Calculated properties

| Crystal | Space group | System | Method | Result | expt. |
|---|---|---|---|---|---|
| rhombohedral Ge7SnTe8 | R3m | (01-15) slab, outermost layer Sn, subsurface 3 Ge, from the bulk band edges | r²SCAN+rVV10 | surface ionization energy 4.35 eV | - |
| rutile-type zirconium(IV) oxide | P42/mnm | - | r²SCAN | formation energy -3.68 eV/atom | ZrO2 (monoclinic, P21/c): formation enthalpy -1101 kJ/mol |
| orthorhombic Ag2F5Pd | Immm | - | r²SCAN | electron density of states mass 13 m_e; effective density of conduction states at 300 K 1.2e+21 per cm³; distance to the next conduction band of its spin 0.30 eV; hole mass 0.50 m_e; hole density of states mass 4.7 m_e; effective density of valence states at 300 K 2.5e+20 per cm³ | - |
| triclinic divanadium trioxide | P-1 | - | r²SCAN+U | energy above hull 33 meV/atom; density 5.09 g/cm³ | V2O3 (corundum, R-3c): density 4.87 g/cm³ (given as specific gravity) |